DFT results

Task: estimate the PET-OMAD-S (machine-learned potential) result for CaI3Rb [#62].
Answer: cell volume V 803.9 Å³ and number of formula units Z 4

Q: What does vdW-DF-cx give for niobium monoarsenide [#187]?
A: The cell volume V is 35.05 Å³ and the number of formula units Z is 1.

Task: estimate the r2SCAN meta-GGA result for Li4OSr [#129].
Answer: cell volume V (Z = 2) 234.7 Å³

Q: What does r2SCAN meta-GGA give for Al4Ni3O9 [#2]?
A: The cell volume V (Z = 4) is 592.6 Å³.

Task: estimate the r2SCAN meta-GGA result for Au4GaGe3La2 [#115].
Answer: cell volume V (10 atoms) 209.3 Å³ and volume per atom 20.93 Å³

Q: What does DFT (PBE) give for zinc blende ZnSe [#216]?
A: The cell volume V is 188.8 Å³ and the number of formula units Z is 4.

Q: What does r2SCAN+rVV10 give for BrCLiO2 [#87]?
A: The cell volume V (Z = 8) is 780.4 Å³ and the volume per atom is 19.51 Å³.

Q: What does DFT (PBEsol) give for Hf2TiN [Immm]?
A: The cell volume V is 126.7 Å³, the number of atoms in the cell is 8 and the volume per atom is 15.84 Å³.

Task: estimate the DFT (PBEsol) result for Gd3MgO [#166].
Answer: cell volume V (hexagonal axes, Z = 3) 335.2 Å³

Task: estimate the r2SCAN meta-GGA result for Hf2PdSb3 [P-4m2].
Answer: cell volume V 132.6 Å³, number of atoms in the cell 6 and volume per atom 22.10 Å³

Q: What does r2SCAN meta-GGA give for P4SSc4Zn [#160]?
A: The cell volume V (hexagonal axes) is 744.6 Å³ and the number of formula units Z is 3.

Task: estimate the SevenNet-l3i5 (machine-learned potential) result for GeSi [#119].
Answer: cell volume V (12 atoms) 264.4 Å³